First-principles data

monoclinic Eu6Mg7H26 (C2/m), Eu-151 Mossbauer data
functional: r²SCAN
average Mössbauer isomer shift (IS) referenced to EuF3: -12.2 mm/s